TaPt5Cu2 in #139 by r2SCAN → compression modulus 240 GPa
Sc4PdPt3 in #123 by r2SCAN → compression modulus 144 GPa
LaRu2 in #194 by r2SCAN → compression modulus 149 GPa
CoAsTe in #61 by r2SCAN+rVV10 → compression modulus 117 GPa
Sc12In3Sn in #123 by r2SCAN → compression modulus 67 GPa
Sr2Ag3InSn4 in #115 by r2SCAN → compression modulus 56 GPa
Pt2ZnGa2 in #164 by HSE06 → compression modulus 149 GPa
rutile titanium dioxide by PBEsol → compression modulus 228 GPa [experimental value: bulk modulus = 216 GPa (rutile, 298 K)]
NiAgCu2Al6 in P3m1 by PET-OMat-S (machine-learned potential) → compression modulus 105 GPa
MgZn4O5 in #36 by r2SCAN → compression modulus 144 GPa
ruthenium tetraboride (RuB4) in #137 by r2SCAN → compression modulus 316 GPa
YPd5Sb in P4/mmm by r2SCAN → compression modulus 136 GPa
Rb4K2Fe2O5 in C2/m by r2SCAN+U → compression modulus 36 GPa
Sr4PSbICl in #1 by SevenNet-l3i5+D3(BJ) (machine-learned potential) → compression modulus 28 GPa
Cu3In3SiSe8 in P-4 by r2SCAN+rVV10 → compression modulus 54 GPa
In2Cr3F8 in #2 by r2SCAN+U+rVV10 → compression modulus 17 GPa